At the r2SCAN+rVV10 level, Ta4Ru2NiPdSn4 (I-4) shows a conventional cell volume of 456.7 Å³ and a number of formula units Z of 2.